First-principles data

formula	symmetry	system	functional	50% thermal conductivity accumulation frequency [cm-1]	90% thermal conductivity accumulation frequency [cm-1]
LuBi2O4Br	P4/mmm, No. 123	at 600 K	DFT (r2SCAN)	58	324
ZnPdO3	R-3, No. 148	at 600 K	DFT (r2SCAN)	66	184
La2NiCoO6	R-3, No. 148	at 300 K	r2SCAN+U	80	369
ordered Hf0.5Ti0.5S3	Pm, No. 6	at 300 K	r2SCAN+rVV10	52	144
ZnAuF6	P21/c, No. 14	at 300 K	DFT (r2SCAN)	43	90
orthorhombic perovskite lanthanum chromite	-	at 300 K	r2SCAN+U	60	272
silicon monotelluride	Cmc21, No. 36	at 600 K	r2SCAN+rVV10	57	222
nalipoite (NaLi2PO4)	-	at 300 K	DFT (r2SCAN)	74	243
In2Ti2O7	C2/m, No. 12	at 600 K	DFT (r2SCAN)	60	289
BaW2O6	C2/m, No. 12	at 300 K	r2SCAN+U	51	237
Li3Al(BO3)2	P-1, No. 2	at 600 K	DFT (r2SCAN)	76	393
fluorite-type nickel disilicide	-	at 600 K	DFT (r2SCAN)	145	300
SrFe3O(PO4)3	P21/m	at 600 K	r2SCAN+U	59	266
Zr2TiPd4Sb4	I-42m, No. 121	at 300 K	DFT (r2SCAN)	43	93
CuHg2AlS4	I-4	at 300 K	DFT (r2SCAN)	21	83
Sr8RhSi2O14	C2	at 300 K	DFT (r2SCAN)	51	462